Computed values

Within r2SCAN, the (110) Fr₂NaInF₆ surface [#225] (9.5 Å thick) is found to have a surface ionisation energy of 7.9 eV.
Within HSE06, the (112̄0) HgCd₄Se₅ surface [#160] (terminated by HgCd₄Se₅ over HgCd₄Se₅, from the bulk band edges) is found to have a surface ionisation energy of 6.0 eV.
Within HSE06, the (010) Cd₄Te₃S surface [#25] (terminated by CdTe over CdS, from the bulk band edges) is found to have a surface ionisation energy of 5.8 eV.
The (112̄0) surface of magnesium zirconium trioxide (MgZrO₃) [#148] (8.0 Å thick) was studied in r2SCAN+SOC, where its surface ionisation energy equals 6.6 eV.
Within HSE06, the (10-11) surface of Sr2NBr [R-3m] (ending in half a plane of Br over Sr, from the bulk band edges) is found to have a surface ionisation energy of 3.9 eV.
Within r2SCAN, the (11-20) surface of Sr3LuInO6 [R-3c] is found to have a surface ionisation energy of 3.9 eV.
Within r2SCAN+rVV10, the (001) surface of Bi3SbTe6 [P21/m] (ending in Te over Bi and Te, from the bulk band edges) is found to have a surface ionisation energy of 4.9 eV.
Within HSE06, the (001) CaAsO₃ surface [#2] (terminated by AsO₂ over As, from the bulk band edges) is found to have a surface ionisation energy of 7.6 eV.
Within r2SCAN+U, the (101) surface of Nd4Ni3O8 [I4/mmm] (ending in NiO over NiO and O, from the bulk band edges) (remark: 4f levels left out) is found to have a surface ionisation energy of 4.3 eV.
Within HSE06, the (103) AgBS₂ surface [#122] (terminated by Ag over S, from the bulk band edges) is found to have a surface ionisation energy of 6.1 eV.
Within r2SCAN, the (100) surface of lithium aluminium chloride (LiAlCl₄) [#14] (terminated by Cl over Cl and Al, from the bulk band edges) is found to have a surface ionisation energy of 9.0 eV.
Within r2SCAN, the (211) Ti₂Pd₂InBi surface [#122] (terminated by a half layer of TiIn over Pd, TiBi and Pd, from the bulk band edges) is found to have a surface ionisation energy of 4.3 eV.